Calculated properties

Task: estimate the r2SCAN+U+rVV10 result for CsVI3 [P63/mmc].
Answer: CV at 50 K 77.5 J/(mol K), CV at 100 K 105.5 J/(mol K), CV at 200 K 119.0 J/(mol K), CV at 298 K 122.0 J/(mol K), CV at 600 K 124.0 J/(mol K) and CV at 1000 K 124.5 J/(mol K)

Task: estimate the r²SCAN result for NaLiNb2O4 [No. 164].
Answer: CV at 50 K 7.2 J/(mol K), CV at 100 K 42.4 J/(mol K), CV at 200 K 113.6 J/(mol K), CV at 298 K 150.4 J/(mol K), CV at 600 K 185.6 J/(mol K) and CV at 1000 K 194.4 J/(mol K)

Q: What does r²SCAN give for monoclinic CoGe [C2/m]?
A: The CV at 50 K is 9.8 J/(mol K), the CV at 100 K is 27.4 J/(mol K), the CV at 200 K is 41.8 J/(mol K), the CV at 298 K is 46.0 J/(mol K), the CV at 600 K is 48.8 J/(mol K) and the CV at 1000 K is 49.6 J/(mol K).

Task: estimate the r²SCAN result for EuCuAs [P63/mmc].
Answer: CV at 50 K 31.5 J/(mol K), CV at 100 K 56.1 J/(mol K), CV at 200 K 69.0 J/(mol K), CV at 298 K 72.0 J/(mol K), CV at 600 K 74.1 J/(mol K) and CV at 1000 K 74.7 J/(mol K)